Simulation summary

Q: What does r2SCAN meta-GGA give for Se6TeZn7 in Imm2?
A: The conventional cell volume is 658.4 Å³ and the number of formula units Z is 2.

Q: What does SevenNet-l3i5 (machine-learned potential) give for Mo4CoRh in F-43m?
A: The conventional cell volume is 382.5 Å³ and the number of atoms in the cell is 24.

Q: What does DFT (PBE) give for B2F7K in C2?
A: The conventional cell volume (20 atoms) is 397.6 Å³.

Task: estimate the DFT (PBE) result for AsGa3N4 in P3m1.
Answer: conventional cell volume 103.7 Å³ and number of atoms in the cell 8

Task: estimate the HSEsol result for Ta7VC4 in Pm.
Answer: conventional cell volume 157.7 Å³ and number of formula units Z 1

Task: estimate the BEEF-vdW result for BIr2Zn2 in Immm.
Answer: conventional cell volume 138.6 Å³ and number of atoms in the cell 10

Task: estimate the HSE06 hybrid DFT result for MgBe2BP2O8(PO4) in C2.
Answer: conventional cell volume (Z = 2) 411.9 Å³

Task: estimate the DFT (PBEsol) result for Li4NbO4 in I4/m.
Answer: conventional cell volume 189.7 Å³ and number of formula units Z 2

Q: What does r2SCAN meta-GGA give for Ag3Hg2In3Se6Te2 in P1?
A: The conventional cell volume is 477.0 Å³, the number of formula units Z is 1 and the volume per atom is 29.81 Å³.

Task: estimate the r2SCAN meta-GGA result for RuP in Pnma.
Answer: conventional cell volume (8 atoms) 107.8 Å³

Task: estimate the WC result for MgO2Zn in Pmn21.
Answer: conventional cell volume 95.55 Å³, number of formula units Z 2 and volume per atom 11.94 Å³

Q: What does r2SCAN meta-GGA give for Mg5ZnO6 in P4/mmm?
A: The conventional cell volume is 112.0 Å³, the number of atoms in the cell is 12 and the volume per atom is 9.330 Å³.

Task: estimate the PET-OMAD-S (machine-learned potential) result for AgCu2Mg3 in P4/mmm.
Answer: conventional cell volume 95.58 Å³ and number of formula units Z 1

Task: estimate the r2SCAN meta-GGA result for Ir3Ru3V2 in R-3m.
Answer: conventional cell volume (hexagonal axes, Z = 3) 327.0 Å³

Q: What does DFT (PBEsol) give for Hf4Pd3Se in Im-3m?
A: The conventional cell volume is 284.3 Å³ and the number of formula units Z is 2.

Q: What does r2SCAN+rVV10 give for CsY3Hf2Zr2N8 in R-3m?
A: The conventional cell volume (hexagonal axes, 48 atoms) is 672.5 Å³ and the volume per atom is 14.01 Å³.

Q: What does r2SCAN meta-GGA give for GaIn4LuN6 in C2/m?
A: The conventional cell volume is 294.6 Å³ and the number of formula units Z is 2.

Q: What does LAK give for TiNiSb in F-43m?
A: The conventional cell volume (12 atoms) is 216.5 Å³.

Task: estimate the DFT (PBE) result for SrAlGeH in P3m1.
Answer: conventional cell volume (4 atoms) 79.10 Å³

Task: estimate the r2SCAN meta-GGA result for calcium hexaboride (CaB6) in Pm-3m.
Answer: conventional cell volume 70.77 Å³ and number of formula units Z 1

Task: estimate the HSEsol result for BiC2Lu4Sn in P-6m2.
Answer: conventional cell volume 163.3 Å³ and number of formula units Z 1

Q: What does r2SCAN meta-GGA give for RbNbS2 in P63/mmc?
A: The conventional cell volume is 169.9 Å³ and the number of atoms in the cell is 8.

Q: What does PET-OMat-S+D3(BJ) (machine-learned potential) give for CdHgMgTe4Zn in C2?
A: The conventional cell volume is 522.0 Å³ and the number of formula units Z is 2.

Q: What does r2SCAN meta-GGA give for Ag2Se in P63/m?
A: The conventional cell volume is 513.9 Å³, the number of formula units Z is 6 and the volume per atom is 28.55 Å³.